formula & symmetry & method & result \\
\hline
RbMgRhCl$_{6}$ & P312, #149 & r2SCAN+rVV10 & basal-plane hole effective mass 12 m_e; c-axis hole effective mass 14 m_e \\
Mg$_{3}$MoH$_{6}$ & R-3, #148 & DFT (r2SCAN) & basal-plane hole effective mass 16 m_e; c-axis hole effective mass 0.32 m_e \\
Fe$_{5}$O$_{8}$ & C2/m, #12 & r2SCAN+U & b-axis hole effective mass 0.70 m_e; c-axis hole effective mass 3.5 m_e \\
KVPS$_{5}$ & C2/m, #12 & r2SCAN+rVV10 & b-axis hole effective mass 1.0 m_e; hole effective mass at 20° from the c* axis 6.2 m_e; effective hole mass along a direction 20° from the a axis 17 m_e \\
Na2CdFeCl6 & P1 & r2SCAN+U & hole effective mass at 7° from [10−1] 16 m_e \\
RbBa(NH$_{2}$)$_{3}$ & C2/c, #15 & DFT (r2SCAN) & hole effective mass at 3° from the c* axis 2.2 m_e; b-axis hole effective mass 12 m_e; effective hole mass along a direction 3° from the a axis 18 m_e \\
Rb$_{3}$Ce$_{3}$HfS$_{8}$ & R-3m, #166 & r2SCAN+rVV10 & basal-plane hole effective mass 48 m_e \\
PtAl2Br8 & C2/m & r2SCAN+rVV10 & effective hole mass along a direction 2° from the a axis 5.2 m_e; b-axis hole effective mass 15 m_e; hole effective mass at 2° from the c* axis 18 m_e \\
Y$_{2}$GeMoO$_{8}$ & I-4, #82 & DFT (r2SCAN) & basal-plane hole effective mass 4.2 m_e; c-axis hole effective mass 13 m_e \\
K$_{2}$TaBr$_{6}$ & P2$_{1}$/c, #14 & r2SCAN+rVV10 & hole effective mass at 5° from the a* axis 2.8 m_e; b-axis hole effective mass 3.0 m_e; hole effective mass m$_{h}$* at 5° from [001] 4.8 m_e \\
BaSiSe$_{3}$ & P2$_{1}$/c, #14 & r2SCAN+rVV10 & b-axis hole effective mass 1.7 m_e; hole effective mass at 16° from the c* axis 1.9 m_e; effective hole mass along a direction 16° from the a axis 4.0 m_e \\
NaSc(SO4)2 & C2/m & DFT (r2SCAN) & b-axis hole effective mass 2.0 m_e; hole effective mass at 21° from [101] 2.9 m_e; hole effective mass at 13° from [10−1] 42 m_e \\